DFT results

crystal, symmetry, case, functional, remark, result
Sr2Ca3Rh2, C2/m, -, DFT (r2SCAN), -, average volume of strontium atoms by Bader partitioning 25.0 Å3; average volume of calcium atoms by Bader partitioning 21.2 Å3; average volume of rhodium atoms by Bader partitioning 49.5 Å3
melt-quenched amorphous In20.2Ga10.5Zn6.1Sn3.6O59.5, -, -, DFT (r2SCAN), a learned potential made the glass, static dielectric constant 15.573
beta-ZrSi, -, -, DFT (r2SCAN), -, mean onsite force constant of the zirconium atoms 198 N/m; mean onsite force constant of the silicon atoms 181 N/m
Hf2CuSb3, P-4m2, -, DFT (r2SCAN), -, calculated band-gap energy 0.00 eV
CaPd4In6, I-42m, -, DFT (r2SCAN), -, calculated band-gap energy 0.00 eV
CdAlIO6, P-31c, at 300 K, DFT (r2SCAN), -, a-axis lattice thermal conductivity of a single 100 nm grain 6.8 W/(m K); grain-interior phonon thermal conductivity parallel to b at 100 nm grain size 6.8 W/(m K); grain-interior phonon thermal conductivity parallel to c at 100 nm grain size 3.4 W/(m K)
GeTe2 (01-11), P-3m1, -, r2SCAN+rVV10, -, E_vac − EF 4.93 eV
P6322 SrTa4O11(11-20) on P63/mmc MoTe2(0001), -, -, r2SCAN+rVV10, -, minimum atom–atom distance between film and substrate 2.96 Å
ZrNbAl4, F-43m, -, DFT (r2SCAN), -, theoretical density 4.860 g/cm^3; nearest-neighbor distance averaged over all atoms 2.751 Å; a 7.363 Å; average nearest-neighbor distance at the 16-coordinate Zr site 3.086 Å
Ca3Al2P4, C2/c, -, r2SCAN+rVV10, -, ΔHf -1.19 eV per atom
MnRh6Al5, Cmmm, -, DFT (r2SCAN), -, saturation magnetic polarisation Js 0.34 T; spin polarization P at the Fermi energy 14 %
PbFCl-type NdOCl, -, O on the Cl site, r2SCAN with HSE06 band edges, -, full width at half maximum of the emission band at 300 K for electron capture at charge 0 0.65 eV